DFT results

| compound | space group | case | theory | remark | net magnetic moment μ [μB per atom] | measured |
|---|---|---|---|---|---|---|
| cubic MnHfF6 | Fm-3m, no. 225 | spins parallel | LDA+U | - | 0.62 | - |
| triclinic Mn3(P2O7)2 | P-1, no. 2 | - | r2SCAN+U | - | 0.00 | - |
| rhombohedral ScCr(BO3)2 | R-3, no. 148 | - | r2SCAN+U | the magnetic order is undecided | 0.30 | - |
| orthorhombic Cu2CdSiTe2S2 | Fmm2, no. 42 | - | r2SCAN meta-GGA | - | 0.00 | - |
| SnSb2Te | R3m | - | r2SCAN+rVV10 | - | 0.00 | - |
| V7Cr | I4/mmm | - | r2SCAN meta-GGA | the magnetic order is undecided | 0.00 | - |
| orthorhombic Ce2Li2O2TeS | Imma, no. 74 | - | DFT (PBEsol) | - | 0.25 | - |
| trigonal SrZnCoF6 | P-31c, no. 163 | - | r2SCAN+U | - | 0.33 | - |
| Fe4CoNi15 | P4/mmm | - | r2SCAN meta-GGA | - | 1.28 | - |
| tetragonal CuPt4Ni3 | I4/mmm, no. 139 | - | AM05 | - | 0.42 | - |
| monoclinic KV3O7 | C2/m, no. 12 | - | r2SCAN+U | - | 0.18 | - |
| Mg13Mn | C2/m | - | r2SCAN meta-GGA | - | 0.00 | - |
| orthorhombic NaNbO3 (sodium metaniobate) | Pna21, no. 33 | - | r2SCAN meta-GGA | - | 0.00 | - |
| Heusler TiCo2Si | - | - | vdW-DF-cx | - | 0.48 | saturation moment per atom 0.49 μB (L2_1) |
| tetragonal La2MnAlO6 | P4/mmm, no. 123 | - | HSE06 hybrid DFT | - | 0.40 | - |
| cubic Co2Si (dicobalt silicide) | Fm-3m, no. 225 | -2% biaxial strain in the (001) plane | HSE06 hybrid DFT | - | 0.80 | - |
| K42Ag10MnTe27 | C2 | - | r2SCAN meta-GGA | the magnetic order is undecided | 0.06 | - |
| rhombohedral GaSiP | R3m, no. 160 | - | r2SCAN meta-GGA | - | 0.00 | - |
| monoclinic Ni2MnSe3 | P21/m, no. 11 | - | r2SCAN+rVV10 | - | 0.00 | - |
| MgPd3P2 | C2/m | - | r2SCAN meta-GGA | - | 0.00 | - |
| orthorhombic CaCoSn2 | Cmcm, no. 63 | - | r2SCAN meta-GGA | - | 0.00 | - |
| tetragonal TlAu2GaS4 | I-4, no. 82 | - | HSE06+D3 | - | 0.00 | - |
| tetragonal InPuSnCl6 | P42nm, no. 102 | - | r2SCAN+U | - | 0.56 | - |
| tetragonal Y4Mg3Ni | P4/mmm, no. 123 | - | r2SCAN meta-GGA | - | 0.06 | - |